[r2SCAN meta-GGA] a-Al₂O₃ covered by NbTa (remark: a learned potential made the glass): work function of the parted electrode = 3.79 eV, unrelaxed work of separation = 3.00 J/m²
[r2SCAN meta-GGA] a-Al₂O₃ covered by Ti₃Nb (remark: a learned potential made the glass): work function of the parted electrode = 3.71 eV, unrelaxed work of separation = 3.62 J/m²
[r2SCAN meta-GGA] a-HfO₂ covered by crystalline CuMo (remark: a learned potential made the glass): work function of the parted electrode = 3.997 eV, unrelaxed work of separation = 2.178 J/m²
[r2SCAN meta-GGA] a-HfO₂ covered by Mg₃Ir (remark: a learned potential made the glass): work function of the parted electrode = 3.34 eV
[r2SCAN meta-GGA] a-Al₂O₃ covered by Zr₃Pd (remark: a learned potential made the glass): work function of the parted electrode = 3.423 eV, unrelaxed work of separation = 3.688 J/m²
[r2SCAN meta-GGA] a-HfO₂ covered by largely disordered Zr₃Pt, with 2 O/nm² at the interface (remark: a learned potential made the glass): work function of the parted electrode = 3.594 eV, unrelaxed work of separation = 4.198 J/m²
[r2SCAN meta-GGA] largely disordered Ba3Nb on amorphous HfSiO4 with 2 O/nm² between them (remark: a learned potential made the glass): work function of the parted electrode = 2.411 eV, unrelaxed work of separation = 2.569 J/m²
[r2SCAN meta-GGA] NiRu on amorphous Al2O3 (remark: a learned potential made the glass): work function of the parted electrode = 4.483 eV, unrelaxed work of separation = 1.520 J/m²